At the r2SCAN level, a (001)-oriented surface of Ba2BiCu2S5 (C2/m) (top layer half a plane of Bi, then S) shows an electron work function of 4.50 eV.

According to r2SCAN, a (211)-oriented surface of RuIn2 (P4/mmm) has an electron work function of 4.35 eV.

According to LDA, a (110)-oriented surface of Ba2IrAuGe (P4/nmm) (6.5 Å film) has an electron work function of 2.12 eV.

According to r2SCAN, a (110)-oriented surface of rock-salt dysprosium monoselenide (top layer DySe, then DySe) has an electron work function of 2.86 eV.